Simulation summary

Compound; Symmetry; Method; Energy relative to the fcc structure [meV/atom]
Ag; Im-3m; MEAM (force field); 82.04